Computed values

Crystal  Symmetry  System  Functional  Result
Sc6SnAs2Te3  C2/m  -  r²SCAN  wavelength of the reflectance dip 500 nm; dip reflectance 34 %
GaIrMg  I4mm  +2% biaxial strain parallel to (001)  BLYP  min. optical phonon freq. at Γ (imag. as negative) 130.8 cm^-1
Rh$_6$SrSb$_3$As  P-6m2  -  r²SCAN  Sr 4d contribution to N(E$_F$) in states per eV per Sr atom 0.24; Rh 4d contribution to N(E$_F$) in states per eV per Rh atom 0.71; Sb 5s contribution to N(E$_F$) in states per eV per Sb atom 0.035; Sb 5p contribution to N(E$_F$) in states per eV per Sb atom 0.32; As 4s contribution to N(E$_F$) in states per eV per As atom 0.012; As 4p contribution to N(E$_F$) in states per eV per As atom 0.31
ordered NiBr$_{0.5}$Cl$_{1.5}$  P1  P1 ordering, 36% unlike pairs  PBEsol+DMFT  largest persistent d-electron local moment in the paramagnet 1.837 Bohr magnetons; largest unscreened (instantaneous) d-shell local moment 1.880 Bohr magnetons
Cs$_3$Cm(PO$_4$)$_2$  P-3m1  -  r²SCAN  Cm spin moment magnitude (with SOC) 6.25 Bohr magnetons
BiPd$_3$  Pmma  -  r²SCAN  modulus of rigidity (G) 30 GPa; Young's modulus (Y) 84 GPa
Ru$_5$Nb  Cmmm  -  r²SCAN  incompressibility 293 GPa
TiNi2Pt9  P4/mmm  -  r²SCAN  atomization energy per atom 5.80 eV atom⁻¹; crystal density 18.29 g/cm³; formation energy E$_f$ calculated with spin–orbit coupling (SOC) -0.360 eV atom⁻¹